First-principles data

According to r²SCAN with spin–orbit coupling, n-type conduction in double perovskite La$_{2}$MgPtO$_{6}$ has an absolute Seebeck coefficient S(T = 600 K) at doping level N = 1e+18 cm⁻³ of -751 μV K⁻¹, an absolute Seebeck coefficient S(T = 600 K) at doping level N = 1e+19 cm⁻³ of -552 μV K⁻¹, an absolute Seebeck coefficient S(T = 600 K) at doping level N = 1e+20 cm⁻³ of -355 μV K⁻¹ and an absolute Seebeck coefficient S(T = 600 K) at doping level N = 1e+21 cm⁻³ of -165 μV K⁻¹.
At the HSE06 with spin–orbit coupling level, n-type conduction in PdS$_{2}$ (palladium disulfide) (C2/m, No. 12) shows an absolute Seebeck coefficient S(T = 600 K) at doping level N = 1e+18 cm⁻³ of -641 μV K⁻¹, an absolute Seebeck coefficient S(T = 600 K) at doping level N = 1e+19 cm⁻³ of -445 μV K⁻¹, an absolute Seebeck coefficient S(T = 600 K) at doping level N = 1e+20 cm⁻³ of -253 μV K⁻¹ and an absolute Seebeck coefficient S(T = 600 K) at doping level N = 1e+21 cm⁻³ of -100 μV K⁻¹.
According to HSE06 with spin–orbit coupling, holes in Ca2Zn2P3 (C2/m) has an absolute Seebeck coefficient S(T = 600 K) at doping level N = 1e+18 cm⁻³ of 561 μV K⁻¹, an absolute Seebeck coefficient S(T = 600 K) at doping level N = 1e+19 cm⁻³ of 364 μV K⁻¹, an absolute Seebeck coefficient S(T = 600 K) at doping level N = 1e+20 cm⁻³ of 170 μV K⁻¹ and an absolute Seebeck coefficient S(T = 600 K) at doping level N = 1e+21 cm⁻³ of 24 μV K⁻¹.
At the r²SCAN with spin–orbit coupling level, positive charge carriers (holes) in Bi$_{2}$Te$_{3}$ (bismuth telluride) (Fmm2, No. 42) (remark: The undoped crystal's own electrons and holes change the coefficient by 10 μV/K or more up to 10¹⁹ per cm³ at 300 K, up to 10²⁰ at 600 K and up to 10²⁰ at 900 K, and the second set's often at heavier doping and lower temperature too. Those values, of which some even have their sign reversed, hang on the gap, and on giving electrons and holes the same relaxation time. r2SCAN usually makes a gap too narrow. HSE06 gives these bands a gap of 0.17 eV) shows an absolute Seebeck coefficient S(T = 600 K) at doping level N = 1e+18 cm⁻³ of -49 μV K⁻¹, an absolute Seebeck coefficient S(T = 600 K) at doping level N = 1e+19 cm⁻³ of 24 μV K⁻¹, an absolute Seebeck coefficient S(T = 600 K) at doping level N = 1e+20 cm⁻³ of 229 μV K⁻¹ and an absolute Seebeck coefficient S(T = 600 K) at doping level N = 1e+21 cm⁻³ of 99 μV K⁻¹.